Computed values

rVV10 predicts that marcasite-type FeSe<sub>2</sub> has a volume of the unit cell of 104.3 Å³ and a number of atoms in the cell of 6. r2SCAN+rVV10 predicts that trigonal IrInTe in P3m1 has a volume of the unit cell (Z = 1) of 69.30 Å³. r2SCAN gives alpha-MoB2 in P6/mmm a volume of the unit cell of 26.24 Å³ and a number of atoms in the cell of 3. r2SCAN+rVV10 predicts that rhombohedral K<sub>8</sub>As<sub>2</sub>Te in R-3m has a volume of the unit cell (hexagonal axes, Z = 3) of 1277 Å³ and a volume per atom of 38.69 Å³. HSE06+D3 predicts that orthorhombic CO<sub>2</sub> in Pbcn (remark: doubtful: two programs disagree under rVV10) has a volume of the unit cell (12 atoms) of 187.0 Å³. rev-vdW-DF2 predicts that tetragonal TaTiTe in P4/nmm has a volume of the unit cell of 126.1 Å³ and a number of atoms in the cell of 6. r2SCAN gives tetragonal VTa<sub>2</sub> in P4/mmm a volume of the unit cell of 99.05 Å³ and a number of formula units Z of 2. SevenNet-0 (machine-learned potential) gives tetragonal TaScBa<sub>2</sub>O<sub>6</sub> in P4/mmm a volume of the unit cell of 144.4 Å³, a number of formula units Z of 1 and a volume per atom of 14.44 Å³. rVV10 gives hexagonal Al<sub>2</sub>B<sub>2</sub>N<sub>3</sub>As in P-6m2 a volume of the unit cell (Z = 1) of 131.2 Å³. PET-OMAD-S (machine-learned potential) predicts that A15 Nb3Ga in Pm-3n has a volume of the unit cell (8 atoms) of 134.4 Å³. PBEsol gives trigonal PbSi<sub>5</sub>C<sub>3</sub>Ge<sub>3</sub> in P3m1 a volume of the unit cell of 185.8 Å³ and a number of atoms in the cell of 12. r2SCAN+D4 predicts that zinc-blende BAs has a volume of the unit cell of 108.3 Å³ and a number of formula units Z of 4. r2SCAN predicts that ThCr2Si2-type Co2NdSi2 has a volume of the unit cell (10 atoms) of 153.0 Å³. r2SCAN gives orthorhombic CrYB<sub>4</sub> in Cmmm a volume of the unit cell (Z = 4) of 236.4 Å³. PBE+D3 predicts that orthorhombic W<sub>2</sub>BiErO<sub>9</sub> in Pnma has a volume of the unit cell (52 atoms) of 713.4 Å³. r2SCAN predicts that monoclinic C<sub>2</sub>Si<sub>3</sub> in C2/m has a volume of the unit cell of 243.2 Å³ and a number of atoms in the cell of 20. r2SCAN predicts that trigonal Al<sub>3</sub>Ga<sub>3</sub>P<sub>2</sub>Sb<sub>4</sub> in P3m1 has a volume of the unit cell of 313.3 Å³, a number of atoms in the cell of 12 and a volume per atom of 26.11 Å³. SevenNet-l3i5 (machine-learned potential) gives monoclinic PbHgK<sub>2</sub>O<sub>4</sub> in P2/m a volume of the unit cell (Z = 1) of 135.1 Å³. PBE gives tetragonal Ru<sub>2</sub>LaSi<sub>2</sub> in I4/mmm a volume of the unit cell of 179.4 Å³, a number of formula units Z of 2 and a volume per atom of 17.94 Å³. PBE gives hexagonal WHfN<sub>2</sub> in P-6m2 a volume of the unit cell of 44.47 Å³ and a number of atoms in the cell of 4. PBE predicts that rock-salt AgCl has a volume of the unit cell (8 atoms) of 176.1 Å³. r2SCAN+rVV10 gives triclinic InTlP<sub>2</sub>Se<sub>6</sub> in P-1 a volume of the unit cell (20 atoms) of 533.0 Å³. SCAN predicts that Mn2O3 in Pbca has a volume of the unit cell (Z = 16) of 827.2 Å³. r2SCAN predicts that orthorhombic Al<sub>3</sub>N<sub>2</sub>As in Cmc2<sub>1</sub> has a volume of the unit cell (24 atoms) of 321.8 Å³ and a volume per atom of 13.41 Å³. r2SCAN+U gives Ni2O3 in R-3 a volume of the unit cell (hexagonal axes) of 272.7 Å³, a number of atoms in the cell of 30 and a volume per atom of 9.090 Å³. r2SCAN predicts that FeCoGa6 in Cmmm has a volume of the unit cell of 495.0 Å³, a number of formula units Z of 4 and a volume per atom of 15.47 Å³. PBEsol gives FeWSi2 in Amm2 a volume of the unit cell of 104.0 Å³, a number of formula units Z of 2 and a volume per atom of 13.01 Å³. r2SCAN predicts that orthorhombic GaRh<sub>5</sub>Hf<sub>2</sub> in Pbam has a volume of the unit cell of 241.1 Å³ and a number of formula units Z of 2. SevenNet-l3i5 (machine-learned potential) gives tetragonal Fe<sub>5</sub>Si<sub>7</sub> in I4mm a volume of the unit cell of 301.2 Å³, a number of formula units Z of 2 and a volume per atom of 12.55 Å³. SCAN+rVV10 predicts that rhombohedral Bi<sub>2</sub>Ag<sub>3</sub>Rb<sub>2</sub>Cs in R-3m has a volume of the unit cell (hexagonal axes) of 831.3 Å³ and a number of atoms in the cell of 24. r2SCAN+rVV10 gives Cr2SiBi in P-1 a volume of the unit cell (Z = 20) of 1480 Å³. PBEsol gives HgCd5S3Se3 in P3m1 a volume of the unit cell of 317.7 Å³, a number of formula units Z of 1 and a volume per atom of 26.48 Å³.